With DFT (PBEsol), we obtain for rocksalt YTe (wavelength: 633, thickness: 10) a b* value of 1, a C* of 23, a flat-surface solar absorptance of 45 %, a daylight transmittance at a film thickness of 10 nm of 73 %, a bandwidth of hyperbolic dispersion of 0.00 eV and a reflectance contrast between polarisations at 633 nm of 0 points.

Calculations on AlTi4N5 in P3m1 (wavelength: 800, thickness: 10) with DFT (r2SCAN) yield a b* value of 60, a C* of 61, a flat-surface solar absorptance of 29 %, a daylight transmittance at a film thickness of 10 nm of 77 %, a bandwidth of hyperbolic dispersion of 0.00 eV and a reflectance contrast between polarisations at 800 nm of 1 points.

Calculations on RhPdAl2 in Fm-3m (wavelength: 633, thickness: 10) with DFT (PBEsol) yield a b* value of 9, a C* of 11, a flat-surface solar absorptance of 38 %, a daylight transmittance at a film thickness of 10 nm of 51 %, a bandwidth of hyperbolic dispersion of 0.00 eV and a reflectance contrast between polarisations at 633 nm of 0 points.

Calculations on MgCo2Ti9I6 in Pmm2 (wavelength: 555, thickness: 200) with DFT (r2SCAN) yield a b* value of 2, a C* of 5, a flat-surface solar absorptance of 63 %, a daylight transmittance at a film thickness of 200 nm of 0.00 %, a bandwidth of hyperbolic dispersion of 0.00 eV and a reflectance contrast between polarisations at 555 nm of 4 points.